Calculated properties

Sc4HfAl5 [P4/mmm] by r²SCAN => interband contribution to ε_2 at 3 eV 13, interband contribution to ε_2 at 5 eV 9.5
NbNi4 [Imma] by r²SCAN => interband contribution to ε_2 at 0.5 eV 56, interband contribution to ε_2 at 0.75 eV 57, interband contribution to ε_2 at 1 eV 54, interband contribution to ε_2 at 1.25 eV 52, interband contribution to ε_2 at 1.5 eV 47, interband contribution to ε_2 at 2 eV 46
Sc4MgC2S [P-6m2] by r²SCAN => interband contribution to ε_2 at 3 eV 7.1, interband contribution to ε_2 at 5 eV 7.6
Y3ScO [Pm-3m] by r²SCAN => interband contribution to ε_2 at 3 eV 8.1, interband contribution to ε_2 at 5 eV 3.6
Sr2Pd4PtGe3 [P-4m2] by r²SCAN => interband contribution to ε_2 at 3 eV 6.2, interband contribution to ε_2 at 5 eV 5.7
Zr6Zn5Al [Immm] by r²SCAN => interband contribution to ε_2 at 3 eV 16, interband contribution to ε_2 at 5 eV 6.8
BaMgAlSn2 [I-4m2] by r²SCAN => interband contribution to ε_2 at 3 eV 17, interband contribution to ε_2 at 5 eV 5.7
Mg2RhAg [P4/mmm] by r²SCAN => interband contribution to ε_2 at 0.5 eV 36, interband contribution to ε_2 at 0.75 eV 33, interband contribution to ε_2 at 1 eV 22, interband contribution to ε_2 at 1.25 eV 18, interband contribution to ε_2 at 1.5 eV 16, interband contribution to ε_2 at 2 eV 12
GdMn12 [Imm2] by r²SCAN => interband contribution to ε_2 at 0.5 eV 33, interband contribution to ε_2 at 0.75 eV 42, interband contribution to ε_2 at 1 eV 34, interband contribution to ε_2 at 1.25 eV 32, interband contribution to ε_2 at 1.5 eV 26, interband contribution to ε_2 at 2 eV 17
Pd7InSn2 [I4/mmm] by r²SCAN => interband contribution to ε_2 at 3 eV 8.9, interband contribution to ε_2 at 5 eV 5.0
Zr2Ni3Si4 [Cmce] by r²SCAN => interband contribution to ε_2 at 0.5 eV 47, interband contribution to ε_2 at 0.75 eV 37, interband contribution to ε_2 at 1 eV 30, interband contribution to ε_2 at 1.25 eV 32, interband contribution to ε_2 at 1.5 eV 26, interband contribution to ε_2 at 2 eV 18
Ni3Au2Ga8 [Cmmm] by r²SCAN => interband contribution to ε_2 at 3 eV 14, interband contribution to ε_2 at 5 eV 7.0
Nb3In [P4/mmm] by r²SCAN => interband contribution to ε_2 at 3 eV 21, interband contribution to ε_2 at 5 eV 8.2
ThSc4Mg3 [P4/mmm] by r²SCAN => interband contribution to ε_2 at 3 eV 7.7, interband contribution to ε_2 at 5 eV 6.6
Na3N [Pm-3m] by r²SCAN+rVV10 => interband contribution to ε_2 at 0.5 eV 8.1, interband contribution to ε_2 at 0.75 eV 6.8, interband contribution to ε_2 at 1 eV 6.0, interband contribution to ε_2 at 1.25 eV 5.2, interband contribution to ε_2 at 1.5 eV 4.7, interband contribution to ε_2 at 2 eV 3.6
FeCoGa2 [I4/mmm] by r²SCAN => interband contribution to ε_2 at 0.5 eV 18, interband contribution to ε_2 at 0.75 eV 30, interband contribution to ε_2 at 1 eV 26, interband contribution to ε_2 at 1.25 eV 32, interband contribution to ε_2 at 1.5 eV 31, interband contribution to ε_2 at 2 eV 21
Ni3P [Pnma] by r²SCAN => interband contribution to ε_2 at 3 eV 11, interband contribution to ε_2 at 5 eV 6.4
Mn5Rh3 [Cmmm] by r²SCAN => interband contribution to ε_2 at 3 eV 21, interband contribution to ε_2 at 5 eV 7.6
Sr2Rh2Sn [Fdd2] by r²SCAN => interband contribution to ε_2 at 3 eV 9.5, interband contribution to ε_2 at 5 eV 4.5
V2Ru3Pt3 [Pmmm] by r²SCAN => interband contribution to ε_2 at 0.5 eV 71, interband contribution to ε_2 at 0.75 eV 73, interband contribution to ε_2 at 1 eV 71, interband contribution to ε_2 at 1.25 eV 67, interband contribution to ε_2 at 1.5 eV 63, interband contribution to ε_2 at 2 eV 50
Ca2NiZn2 [Ibam] by r²SCAN => interband contribution to ε_2 at 0.5 eV 87, interband contribution to ε_2 at 0.75 eV 68, interband contribution to ε_2 at 1 eV 35, interband contribution to ε_2 at 1.25 eV 23, interband contribution to ε_2 at 1.5 eV 15, interband contribution to ε_2 at 2 eV 10
Sc2RuIn2 [I4/mmm] by r²SCAN => interband contribution to ε_2 at 0.5 eV 46, interband contribution to ε_2 at 0.75 eV 43, interband contribution to ε_2 at 1 eV 35, interband contribution to ε_2 at 1.25 eV 40, interband contribution to ε_2 at 1.5 eV 48, interband contribution to ε_2 at 2 eV 31
ZrPt4 [Imma] by r²SCAN => interband contribution to ε_2 at 0.5 eV 64, interband contribution to ε_2 at 0.75 eV 39, interband contribution to ε_2 at 1 eV 40, interband contribution to ε_2 at 1.25 eV 37, interband contribution to ε_2 at 1.5 eV 36, interband contribution to ε_2 at 2 eV 31
Sr3Ga2Al3 [P63/mmc] by r²SCAN => interband contribution to ε_2 at 0.5 eV 37, interband contribution to ε_2 at 0.75 eV 22, interband contribution to ε_2 at 1 eV 27, interband contribution to ε_2 at 1.25 eV 27, interband contribution to ε_2 at 1.5 eV 24, interband contribution to ε_2 at 2 eV 23
YZr2Ga4 [I4/mmm] by r²SCAN => interband contribution to ε_2 at 0.5 eV 48, interband contribution to ε_2 at 0.75 eV 36, interband contribution to ε_2 at 1 eV 21, interband contribution to ε_2 at 1.25 eV 22, interband contribution to ε_2 at 1.5 eV 19, interband contribution to ε_2 at 2 eV 15
YMgPtAg [F-43m] by r²SCAN => interband contribution to ε_2 at 3 eV 6.4, interband contribution to ε_2 at 5 eV 5.0
LaPt2In5 [Immm] by r²SCAN => interband contribution to ε_2 at 0.5 eV 32, interband contribution to ε_2 at 0.75 eV 30, interband contribution to ε_2 at 1 eV 33, interband contribution to ε_2 at 1.25 eV 34, interband contribution to ε_2 at 1.5 eV 33, interband contribution to ε_2 at 2 eV 27
Au2Sb3 [R-3m] by r²SCAN+rVV10 => interband contribution to ε_2 at 3 eV 6.1, interband contribution to ε_2 at 5 eV 2.8
Rb2Sc2Sb2S [I4/mmm] by r²SCAN+rVV10 => interband contribution to ε_2 at 3 eV 7.2, interband contribution to ε_2 at 5 eV 4.0
IrPt2Cu [R-3m] by r²SCAN => interband contribution to ε_2 at 0.5 eV 200, interband contribution to ε_2 at 0.75 eV 125, interband contribution to ε_2 at 1 eV 75, interband contribution to ε_2 at 1.25 eV 42, interband contribution to ε_2 at 1.5 eV 28, interband contribution to ε_2 at 2 eV 21
LaZr2Zn [P4mm] by r²SCAN => interband contribution to ε_2 at 0.5 eV 87, interband contribution to ε_2 at 0.75 eV 65, interband contribution to ε_2 at 1 eV 51, interband contribution to ε_2 at 1.25 eV 37, interband contribution to ε_2 at 1.5 eV 36, interband contribution to ε_2 at 2 eV 21
Th2ZrB6C3 [P6/mmm] by r²SCAN => interband contribution to ε_2 at 3 eV 12, interband contribution to ε_2 at 5 eV 8.4